First-principles data

According to DFT-r2SCAN, Al1 Ga4 In1 Ni6 in I4/mmm has a cell volume V of 298.9 Å³ and a number of formula units Z of 2. At the DFT-PBEsol level, Ge5 Si6 Sn3 in Cm shows a cell volume V of 657.6 Å³, a number of atoms in the cell of 28 and a volume per atom of 23.49 Å³. At the DFT-PBE level, BaNb2O6 in P21/c shows a unit cell volume (Z = 2) of 258.3 Å³. At the TM level, VS in P-6m2 shows a unit cell volume (Z = 1) of 25.97 Å³. At the PET-OMAD-S (machine-learned potential) level, Al1 Mo3 Ta1 W3 in R3 shows a cell volume (hexagonal axes, Z = 3) of 377.2 Å³. At the r2SCAN-L level, Ag1 Ru1 Si2 Yb1 in F222 shows a unit cell volume (Z = 4) of 348.0 Å³. According to DFT-HSE06, NaAlSi7P2 in R3m has a cell volume (hexagonal axes, 33 atoms) of 678.1 Å³. At the r2SCAN+U level, Ca3CoFe4O12 in I41/acd shows a volume of the conventional unit cell of 1878 Å³ and a number of formula units Z of 8. According to MACE-MPA-0 (machine-learned potential), strontium metatantalate in P4/mmm has a conventional cell volume (Z = 1) of 126.9 Å³ and a volume per atom of 14.10 Å³. According to BLYP, ScIrGa5 in P4/mmm has a unit-cell volume (Z = 1) of 131.4 Å³ and a volume per atom of 18.78 Å³. According to DFT-PBE, Sn7Ge3Si2 in P3m1 has a unit cell volume (12 atoms) of 363.8 Å³ and a volume per atom of 30.32 Å³. At the DFT-PBEsol level, Cd5Zn3Se4Te4 in R3m shows a cell volume (hexagonal axes, 48 atoms) of 1381 Å³ and a volume per atom of 28.77 Å³. According to PET-OMAD-S (machine-learned potential), Co1 Ge4 Ni2 Ti1 in Pm has a volume of the conventional unit cell (Z = 1) of 111.3 Å³. At the optB86b-vdW level, Cd2 Se1 Te1 in P6̄m2 shows a unit cell volume of 103.5 Å³ and a number of formula units Z of 1. At the r2SCAN+rVV10 level, r-boron nitride shows a volume of the conventional unit cell (hexagonal axes, Z = 3) of 52.86 Å³. According to MACE-MPA-0 (machine-learned potential), CsCl-type MgY has a unit cell volume of 55.18 Å³ and a number of formula units Z of 1.